Simulation summary

## Gd3Ru2Ge3 (Cmcm)
DFT (r2SCAN) results
net magnetic moment: 0.00 μB per formula unit

## Ca1 F1 Ir1 O3 (#7)
DFT (r2SCAN) results
total spin moment per formula unit: 0.00 μB